| Formula | Symmetry | Theory | Remark | Result |
|---|---|---|---|---|
| Al2Ga3N2Sb3 | I-4m2 | PET-MAD-S 1.6 (machine-learned potential) | - | unit cell volume 401.8 Å³; number of atoms in the cell 20 |
| SrW2O6 | Pnma | HSE06 | - | unit cell volume 474.1 Å³; number of formula units Z 4 |
| lithium magnesium zinc antimonide (Li3MgZn2Sb3) | Imm2 | rev-vdW-DF2 | - | unit cell volume (Z = 2) 403.9 Å³ |
| BiBr5CdClIn | P1 | r²SCAN | - | unit cell volume 319.7 Å³; number of atoms in the cell 9 |
| Sr3AsP | C2/c | r2SCAN+rVV10 | - | unit cell volume (Z = 8) 1372 Å³; volume per atom 34.30 Å³ |
| Hf3N4O2Zr | Amm2 | PBEsol | doubtful: it relaxed to a cell whose proportions differ from the given one's by over 8% | unit cell volume 342.9 Å³; number of atoms in the cell 20 |
| In4AlN5 | C2/m | MACE-MPA-0+D3(BJ) (machine-learned potential) | - | unit cell volume (20 atoms) 236.3 Å³ |
| InSeI (indium selenide iodide) | R3m | r²SCAN | - | unit cell volume (hexagonal axes) 322.4 Å³; number of atoms in the cell 9 |
| silver gold aluminum oxide (AgAu3Al4O8) | Imm2 | SevenNet-l3i5 (machine-learned potential) | - | unit cell volume (32 atoms) 369.0 Å³; volume per atom 11.53 Å³ |
| Ac3CuSe7Si | P63 | r2SCAN+rVV10 | - | unit cell volume (24 atoms) 653.3 Å³ |
| magnesium beryllium selenide (MgBeSe2) | P-4m2 | r²SCAN | - | unit cell volume (4 atoms) 85.81 Å³ |
| BaAu2S2 | I4/mmm | r²SCAN | - | unit cell volume (Z = 2) 224.5 Å³; volume per atom 22.45 Å³ |
| Hg2TeS | R-3m | LDA | - | unit cell volume (hexagonal axes) 276.5 Å³; number of formula units Z 3; volume per atom 23.04 Å³ |
| intermetallic CaNiBi | F-43m | r²SCAN | - | unit cell volume 278.2 Å³; number of formula units Z 4 |
| Hg2SeTe | P3m1 | PBE | - | unit cell volume 135.2 Å³; number of formula units Z 1 |
| K2ZnO2 | Immm | PBE | - | unit cell volume 181.9 Å³; number of atoms in the cell 10 |